NaIO2F2 (Cmcm) by r2SCAN → electric field gradient V_zz at F 12.7 ×10²¹ V/m², EFG asymmetry parameter η at the F site 0.17
Ga2MgGeN4 (I-42m) by HSE06 → lattice parameter a 4.572 Å, c-axis length 8.809 Å, D_calc 5.274 g/cm^3, mean NN distance 1.910 Å, minimum distance from Mg to its nearest neighbors 2.060 Å, distance from Mg to its farthest first-shell neighbor 2.060 Å
AlFe4Si3 (R3), double counting: fixed, bands: r2scan, kelvin: 600 by r2SCAN+DMFT at 600 K with a fixed double counting, paramagnetic → DMFT-calculated electronic gap of the paramagnet 0.0 eV, instantaneous local moment (DFT+DMFT) 1.626 μ_B
K2SnN6H12 (R-3), electrons in the conduction band by r2SCAN with spin–orbit coupling → maximum S²σ/τ at 300 K 2.8 ×10¹⁰ W/(m K² s), maximum S²σ/τ at 600 K 7.7 ×10¹⁰ W/(m K² s), maximum S²σ/τ at 900 K 14 ×10¹⁰ W/(m K² s)
V10Mn (C2/m), (20-1) surface, ending in V over V, V, V, V and Mn by r2SCAN → isotropic surface stress f (tensile positive) 1.9 N/m
tetragonal erbium pyrogermanate, Ge-on-Er antisite defect by r2SCAN with HSE06 band edges (remark: further charges may be stable) → zero-phonon line for hole capture in charge state -1 3.36 eV, relaxation energy for hole capture in charge state -1 1.20 eV, average phonon energy ⟨ħω⟩ for hole trapping at a defect of charge -1 57 meV, lower limit of the Huang-Rhys parameter for hole capture at q = -1 21.3, ΔE_b (classical, nonradiative hole capture, q = -1) 0.97 eV, PL peak position for radiative hole capture by the -1 charge state 2.16 eV
SnTi4Te8 (R-3m) by r2SCAN+rVV10 → mean Bader charge on titanium atoms 1.46 e, mean Bader charge on tin atoms 0.87 e, mean Bader charge on tellurium atoms -0.84 e
Pt2Hf (I4/mmm) by r2SCAN → atomic volume 17.2 Å3/atom
YLaPSe (R3m) by r2SCAN+rVV10 → electric field gradient V_zz at P 0.41 ×10²¹ V/m², EFG asymmetry parameter η at the P site 0.00, electric field gradient V_zz at Se -0.61 ×10²¹ V/m², EFG asymmetry parameter η at the Se site 0.00
film of P42/mnm RuO2(100) on R-3m KBiS2(10-14) by r2SCAN+rVV10 (remark: this method failed a lab check: work of separation) → interfacial work of separation 0.804 J m⁻²
RhAg2Cl6 (R-3), neutral vacant rhodium site (Va(Rh)), 36-atom cell, μ_i = μ_i(pure element) by MACE-MPA-0 (machine-learned potential) (remark: doubtful: it includes the strain energy of another functional's geometry) → formation enthalpy 3.10 eV
BiMnLaO6 (P312) by HSE06 (remark: not the ground state) → lowest zone-center optical phonon frequency (negative if imaginary) 115.8 cm^-1